Simulation summary

- polar orthorhombic HfO₂ (space group Pca2₁), Al-on-Hf substitution complexed with a Ta-on-Hf substitution: hybrid DFT (HSE06) (remark: some electrons of Al_Hf–Ta_Hf(-4) may be the host's own; Al_Hf–Ta_Hf(-4) may not be converged; some electrons of Ta_Hf(-3) may be the host's own) complex binding energy for Al_Hf′ + Ta_Hf′′′ → (Al_Hf-Ta_Hf)′′′′ (isolated defects minus complex) -0.15 eV
- InGaZnO₄ (space group P2/m), Hf-on-In substitution complexed with an In vacancy defect, an ordered alloy: PBE0 (remark: the host may rearrange around Hf_In–v_In(+1); Hf_In–v_In can rearrange into a lower defect; the host may rearrange around v_In(0)) complex binding energy for Hf_In• + Vac_In× → (Hf_In-Vac_In)• (isolated defects minus complex) 0.66 eV
- β-Ga2O3 (space group C2/m), N on O's site next to Sn on Ga's site: hybrid DFT (HSE06) complex binding energy for Fermi level at the host's own trapped hole's level (isolated defects minus complex) -2.92 eV, complex binding energy for E_F at midgap (isolated defects minus complex) 0.36 eV, complex binding energy for E_F at the CBM (isolated defects minus complex) 0.75 eV, complex binding energy for neutral defects (isolated defects minus complex) 2.45 eV
- wurtzite AlN (space group P63mc), C on N's site next to a vacancy of Al: hybrid DFT (HSE06) (remark: C_N–v_Al(+3) can rearrange into a lower defect; C_N–v_Al(+3) may not be converged; C_N–v_Al can rearrange into a lower defect; v_Al can rearrange into a lower defect) complex binding energy for C_N• + Vac_Al• + h⁺ → (C_N-Vac_Al)••• (isolated defects minus complex) 6.66 eV